First-principles data

Within r²SCAN+rVV10, tetragonal Sr₂CuO₂F₂ (space group I4/mmm) is found to have a cell volume V of 195.0 Å³ and a number of atoms in the cell of 14.
rhombohedral SmPd₃Al₉ (space group R32) was studied in DFT-PBEsol, where its conventional cell volume (hexagonal axes) equals 1366 Å³ and its number of atoms in the cell equals 78.
tetragonal LaFeCoP₂ (space group I4̄m2) was studied in DFT-PBEsol, where its unit cell volume equals 153.3 Å³, its number of formula units Z equals 2 and its volume per atom equals 15.33 Å³.
orthorhombic BaPdBi (space group Pnma) was studied in DFT-PBEsol, where its volume of the unit cell (Z = 4) equals 329.9 Å³.
trigonal Rh₃Zn₂Sb (space group P3̄m1) was studied in PET-OMAD-S (machine-learned potential), where its conventional cell volume (6 atoms) equals 85.54 Å³ and its volume per atom equals 14.26 Å³.
Within DFT (LDA), TlSe-type InGaTe₂ is found to have a volume of the unit cell of 450.3 Å³ and a number of formula units Z of 4.
Within r²SCAN+rVV10, Cs3SbTe4 (space group I-43m) is found to have a volume of the conventional unit cell (16 atoms) of 744.0 Å³ and a volume per atom of 46.50 Å³.
orthorhombic BiMnPtO₅ (space group Pbam) was studied in DFT-r2SCAN, where its conventional cell volume equals 392.3 Å³ and its number of formula units Z equals 4.
Within DFT-HSE06, PdNi2Ge2Si (space group P4mm) is found to have a unit cell volume of 83.19 Å³ and a number of formula units Z of 1.
Within DFT-PBE, cubic LiCeMg₄ (space group F4̄3m) is found to have a volume of the conventional unit cell of 622.6 Å³, a number of formula units Z of 4 and a volume per atom of 25.94 Å³.
Within GAM, orthorhombic Cu₂GeSe₂Te (space group Imm2) is found to have a unit cell volume (12 atoms) of 308.4 Å³.
Within DFT-r2SCAN, Sc2MnSi2 (space group P4/mbm) is found to have a unit cell volume (Z = 2) of 171.7 Å³.
triclinic Ag₅In₂Sn₂ (space group P1̄) was studied in SevenNet-l3i5 (machine-learned potential) (remark: doubtful: it relaxed to a cell whose proportions differ from the given one's by over 8%), where its unit cell volume equals 194.8 Å³ and its number of atoms in the cell equals 9.
Within r²SCAN+U, Na2TiVO5 (space group Cmc21) is found to have a volume of the conventional unit cell of 423.0 Å³ and a number of formula units Z of 4.
Within CHGNet 0.3.0 (machine-learned potential), cubic InCoF₄ (space group P4̄3m) is found to have a volume of the unit cell (6 atoms) of 106.4 Å³.
Within BLYP, monoclinic CuF₂ (space group P2₁/c) is found to have a unit cell volume of 77.52 Å³ and a number of formula units Z of 2.
rhombohedral MgGa₂ (space group R32) was studied in DFT (LDA), where its volume of the conventional unit cell (hexagonal axes, 18 atoms) equals 330.1 Å³ and its volume per atom equals 18.34 Å³.
triclinic GaAlSTeSe (space group P1) was studied in DFT-r2SCAN, where its unit cell volume (10 atoms) equals 269.1 Å³ and its volume per atom equals 26.91 Å³.
monoclinic Al₂SSe₂ (space group C2/m) was studied in PET-OMAD-S+D3(BJ) (machine-learned potential), where its conventional cell volume (Z = 4) equals 423.7 Å³ and its volume per atom equals 21.19 Å³.
Within DFT-r2SCAN, tetragonal CoRh₄ (space group I4/m) is found to have a unit cell volume of 133.3 Å³ and a number of formula units Z of 2.
triclinic Ta₄₈AuGe₁₅ (space group P1) was studied in DFT-r2SCAN, where its conventional cell volume equals 1108 Å³ and its number of formula units Z equals 1.
monoclinic Ga₂S₃ was studied in PET-OMAD-S (machine-learned potential), where its volume of the unit cell equals 426.6 Å³ and its number of atoms in the cell equals 20.
orthorhombic Ta₃Nb₄B₄C₄ (space group Immm) was studied in DFT-r2SCAN, where its conventional cell volume (30 atoms) equals 325.8 Å³ and its volume per atom equals 10.86 Å³.
Within PET-OMAD-S (machine-learned potential), C54 TiSi2 (space group Fddd) is found to have a unit cell volume of 330.9 Å³, a number of formula units Z of 8 and a volume per atom of 13.79 Å³.